Simulation summary

r²SCAN gives TaGe<sub>2</sub> (tantalum digermanide) (I4/mmm, #139) a lightness (L*) of 78, an a* coordinate in CIELAB color space of 1, a CIE b* of -4 and a chroma C* of 4. r2SCAN+rVV10 predicts that TaS<sub>2</sub> (tantalum(IV) sulfide) (R-3m, #166) has a lightness (L*) of 71, an a* coordinate in CIELAB color space of -3, a CIE b* of 23 and a chroma C* of 23. r²SCAN gives Hf<sub>3</sub>Zr<sub>2</sub>Bi<sub>2</sub> (C2/m, #12) a lightness (L*) of 75, an a* coordinate in CIELAB color space of 1, a CIE b* of 0.00 and a chroma C* of 1. r²SCAN gives Y<sub>4</sub>PNS<sub>2</sub> (P2/m, #10) a lightness (L*) of 44, an a* coordinate in CIELAB color space of 28, a CIE b* of -9 and a chroma C* of 29. r²SCAN predicts that Ca<sub>2</sub>Ni<sub>6</sub>BP (R-3m, #166) has a lightness (L*) of 78, an a* coordinate in CIELAB color space of -1, a CIE b* of 6 and a chroma C* of 6. r²SCAN gives ScZr<sub>2</sub>Ni (Cmcm, #63) a lightness (L*) of 82, an a* coordinate in CIELAB color space of -1, a CIE b* of 3 and a chroma C* of 4. r²SCAN predicts that LaCoPN (P4/nmm, #129) has a lightness (L*) of 63, an a* coordinate in CIELAB color space of -5, a CIE b* of -5 and a chroma C* of 7. r²SCAN gives ScRuGa<sub>5</sub> (P4/mmm, #123) a lightness (L*) of 76, an a* coordinate in CIELAB color space of 1, a CIE b* of 0.00 and a chroma C* of 1. r²SCAN predicts that Ca<sub>2</sub>Rh<sub>3</sub>Si (R-3m, #166) has a lightness (L*) of 82, an a* coordinate in CIELAB color space of -2, a CIE b* of 3 and a chroma C* of 4. r²SCAN gives BaCuAsF (P4/nmm) a lightness (L*) of 54, an a* coordinate in CIELAB color space of -8, a CIE b* of 0.00 and a chroma C* of 8. r²SCAN predicts that Ba<sub>3</sub>AgBi<sub>2</sub>O<sub>9</sub> (P-3m1, #164) has a lightness (L*) of 55, an a* coordinate in CIELAB color space of 1, a CIE b* of -2 and a chroma C* of 2. r²SCAN predicts that Nb<sub>6</sub>CS<sub>2</sub> (P2<sub>1</sub>/c, #14) has a lightness (L*) of 80, an a* coordinate in CIELAB color space of 1, a CIE b* of 2 and a chroma C* of 2. r²SCAN gives HfZn2Al3 (Cmmm) a lightness (L*) of 82, an a* coordinate in CIELAB color space of 0.00, a CIE b* of -2 and a chroma C* of 2. r²SCAN gives Cu<sub>3</sub>Zn<sub>2</sub> (R-3m, #166) a lightness (L*) of 85, an a* coordinate in CIELAB color space of 7, a CIE b* of 5 and a chroma C* of 9. r²SCAN gives Mg4Au3Ge (P4/mmm) a lightness (L*) of 95, an a* coordinate in CIELAB color space of -1, a CIE b* of 4 and a chroma C* of 4. r²SCAN predicts that Y2Rh5Ga4 (Fmmm) has a lightness (L*) of 80, an a* coordinate in CIELAB color space of 2, a CIE b* of 5 and a chroma C* of 5. r²SCAN predicts that LaAgAuSi<sub>2</sub> (I-4m2, #119) has a lightness (L*) of 75, an a* coordinate in CIELAB color space of -1, a CIE b* of -2 and a chroma C* of 2. r²SCAN predicts that BaAg<sub>12</sub> (I4/mmm, #139) has a lightness (L*) of 92, an a* coordinate in CIELAB color space of -1, a CIE b* of 4 and a chroma C* of 4. r²SCAN gives Ca2PtZn2 (C2/c) a lightness (L*) of 83, an a* coordinate in CIELAB color space of 0.00, a CIE b* of 13 and a chroma C* of 13. r²SCAN gives LaAgAu<sub>2</sub> (Fm-3m, #225) a lightness (L*) of 80, an a* coordinate in CIELAB color space of -5, a CIE b* of 5 and a chroma C* of 7. r²SCAN predicts that Ru<sub>2</sub>GaB (Cmcm, #63) has a lightness (L*) of 77, an a* coordinate in CIELAB color space of 2, a CIE b* of 0.00 and a chroma C* of 2. r²SCAN gives V<sub>2</sub>Fe<sub>3</sub>Ge (P6<sub>3</sub>/mmc, #194) a lightness (L*) of 78, an a* coordinate in CIELAB color space of -1, a CIE b* of 1 and a chroma C* of 1. r²SCAN predicts that WNi<sub>2</sub>Rh (Pnma, #62) has a lightness (L*) of 83, an a* coordinate in CIELAB color space of 0.00, a CIE b* of -2 and a chroma C* of 2. r²SCAN predicts that La4Ru2Ag5 (P2/m) has a lightness (L*) of 79, an a* coordinate in CIELAB color space of -1, a CIE b* of 3 and a chroma C* of 3. r²SCAN predicts that Fe<sub>2</sub>RhPt<sub>3</sub> (Cmmm, #65) has a lightness (L*) of 84, an a* coordinate in CIELAB color space of 0.00, a CIE b* of 0.00 and a chroma C* of 0.00. r2SCAN+rVV10 predicts that Ba<sub>2</sub>PtAs<sub>2</sub> (C2/m, #12) has a lightness (L*) of 67, an a* coordinate in CIELAB color space of 0.00, a CIE b* of 0.00 and a chroma C* of 0.00. r²SCAN predicts that Ta<sub>2</sub>RuPt (P4/mmm, #123) has a lightness (L*) of 79, an a* coordinate in CIELAB color space of -4, a CIE b* of -2 and a chroma C* of 4. r²SCAN predicts that Tb<sub>4</sub>MgIr (F-43m, #216) has a lightness (L*) of 79, an a* coordinate in CIELAB color space of -3, a CIE b* of -1 and a chroma C* of 3. r²SCAN gives MgCuAu4Zn2 (#166) a lightness (L*) of 85, an a* coordinate in CIELAB color space of 11, a CIE b* of -2 and a chroma C* of 11. r²SCAN gives Mg2Cu5Zn5 (Pmmm) a lightness (L*) of 90, an a* coordinate in CIELAB color space of -5, a CIE b* of 12 and a chroma C* of 13. r²SCAN predicts that Sc<sub>2</sub>ZrGa<sub>4</sub> (I4/mmm, #139) has a lightness (L*) of 73, an a* coordinate in CIELAB color space of 5, a CIE b* of -1 and a chroma C* of 5. r²SCAN gives SrMg<sub>2</sub>ZnGa (I4mm, #107) a lightness (L*) of 85, an a* coordinate in CIELAB color space of -2, a CIE b* of 9 and a chroma C* of 9.